DFT results

MgSiO3 (No. 11) by PBEsol => calculated minimum direct energy gap 4.984 eV; vs experiment: MgSiO3 (enstatite, Pbca): band gap 8.8 eV (300 K, normal-incidence specular reflectance)
Cd5Zn3SSe7 (No. 160) by HSE06 => calculated largest spacing between adjacent energy levels near the Fermi level 1.583 eV, calculated HOMO-LUMO energy gap ΔEHL 1.583 eV
K2GeSi3O9 (No. 176) by r²SCAN => energy above the ground-state hull 0.0 meV/atom, atomization energy per atom 5.67 eV per atom, volumetric mass density 3.33 g cm⁻³
Ni2Pd3 (R-3m) by r²SCAN => volumetric mass density 10.70 g cm⁻³, energy above the convex hull of competing phases 23 meV/atom, atomization energy per atom 4.32 eV per atom, N(EF) 0.46 per eV per atom